Task: estimate the r²SCAN+U result for interstitial Fe in La2NiO4 (Cmce, no. 64).
Answer: relaxation volume Ω_rel of an interstitial iron atom 21.0 Å³ and Fe-induced change in net cell magnetic moment (one atom added) 2 μB

Q: What does r²SCAN give for La2Pd4Pt2In (C2/m, no. 12)?
A: The volumetric mass density is 11.13 g/cm^3, the nearest-neighbor distance averaged over all atoms is 2.740 Å, the a-axis lattice constant is 9.957 Å, the cell parameter along the b axis is 5.762 Å, the c-axis length is 6.490 Å and the lattice parameter β (conventional cell) is 104.4 deg.

Q: What does r²SCAN give for GdPt4In (F-43m, no. 216)?
A: The nearest-neighbour Pt–Pt distance is 2.68 Å, the nearest-neighbour Gd–Pt distance is 3.15 Å and the nearest-neighbour Pt–In distance is 3.15 Å.

Q: What does r²SCAN shifted to the HSE06 gap give for Li4Ti3S8 (R-3m)?
A: The ordinary refractive index at 589 nm is 3.92 and the refractive index along the c axis at 589 nm is 3.07.

Q: What does r²SCAN give for MgAu4Ga (Cmmm, no. 65)?
A: The plasma frequency ω_p is 7.71 eV, the root mean square (RMS) electron velocity on the Fermi surface is 12.1 ×10⁵ m/s, the resistivity–mean free path product (ρλ) is 10.2 ×10⁻¹⁶ Ω m², the minimum plasma frequency is 7.14 eV, the maximum plasma energy ħω_p is 8.19 eV and the product of bulk resistivity and mean free path (ρ_0λ) along the optimal axis is 8.97 ×10⁻¹⁶ Ω m².

Task: estimate the PBEsol+DMFT result for a neutral Ga vacancy defect in VNi2Ga (P6_3/mmc, no. 194) (supercell of 32 atoms).
Answer: largest long-lived d-shell local moment in the paramagnetic state 0.604 μB and maximum equal-time d-shell moment 2.060 μB

Task: estimate the r²SCAN result for MgCoB4 (Cmmm, no. 65).
Answer: magnetic moment 0.0 μB per atom

Task: estimate the r²SCAN+rVV10 result for TaNb2VSe8 (R3m, no. 160) (remark: metallic, and in good metals electrons carry most of the heat).
Answer: bulk/shear modulus ratio 1.66, v_l 3.52 km s⁻¹, S-wave velocity V_S 2.03 km s⁻¹, average speed of sound 2.26 km s⁻¹, Θ_D 240 K and minimum lattice thermal conductivity 0.54 W/m·K

Q: What does r²SCAN+rVV10 give for Tl3Mn2VTe6 (C2/m, no. 12)?
A: The modulus of the vanadium nuclear quadrupole coupling e²Qq/h is 1.59 MHz and the frequency of the uppermost V NQR line is 0.330 MHz.

Task: estimate the r²SCAN result for Rh2S3 (Pbcn, no. 60).
Answer: percent expansion of the a axis for 1% volume expansion 0.36, relative change in lattice constant b (%) for a volume expansion of 1% 0.30 and percent c-axis strain at 1% volumetric strain 0.33

Task: estimate the r²SCAN+U result for Co2(TeO3)F2 (Pnma, no. 62).
Answer: formation enthalpy -1.7 eV atom⁻¹

Task: estimate the r²SCAN+rVV10 result for IrF5 (C2/c, no. 15).
Answer: C44 11.8 GPa, C55 25.8 GPa, C66 13.0 GPa, C15 -8.2 GPa, C25 -0.5 GPa and C35 -27.8 GPa

Task: estimate the r²SCAN result for MgHgS2 (P-4m2, no. 115).
Answer: C11 90.3 GPa, C12 37.3 GPa, C13 52.0 GPa, C33 67.3 GPa, C44 25.2 GPa and C66 10.3 GPa

Q: What does r²SCAN+U+rVV10 give for TlBiMnBr6 (P-31c, no. 163)?
A: The conduction-band effective mass parallel to the ab plane is 0.97 mₑ and the m_e* along c is 1.2 mₑ.

Q: What does r²SCAN give for K4Nb3O10 (I4/mmm, no. 139)?
A: The formation enthalpy is -2.6 eV atom⁻¹.

Task: estimate the r²SCAN+rVV10 with HSE06 band edges result for WSe2 on GaSe.
Answer: conduction band offset (top layer relative to the bottom layer) -0.168 eV

Q: What does HSE06 give for Ba3CaLa2Cu6O13 (Cm, no. 8)?
A: The max. abs. magnetic moment per Cu atom (within atomic spheres) is 0.67 μB.

Q: What does HSE12 give for an InTeS(010) slab (P2_1/c, no. 14) (film thickness 10.4 Å) (remark: doubtful: it includes the strain energy of another functional's geometry)?
A: The surface energy is 0.2 J/m².

Q: What does HSE06 give for Rb2SrCaAsP (Pm)?
A: The average volume per atom is 36 Å3/atom.

Q: What does r²SCAN+U give for V6O13 (Fmmm, no. 69)?
A: The nearest-neighbour V–O distance is 1.64 Å.

Q: What does r²SCAN give for Pr4Mg5Ge6 (Cmc2_1, no. 36)?
A: The bulk resistivity times mean free path along the axis where the product is largest is 281 ×10⁻¹⁶ Ω m².

Task: estimate the r²SCAN result for CaY15O24 (C2, no. 5).
Answer: K_0 143 GPa

Task: estimate the r²SCAN result for Ca2LaNi (Amm2).
Answer: N(E_F) 0.78 per eV per atom

Q: What does r²SCAN+rVV10 give for amorphous Ga78Al15In7 oxide (remark: a learned potential made the glass)?
A: The gravimetric density is 5.063 g/cm^3, the E is 119.370 GPa, the mean cationic coordination number ⟨CN⟩ is 4.625, the bond length averaged over all bonds is 1.899 Å and the formation energy E_f is -2.164 eV atom⁻¹.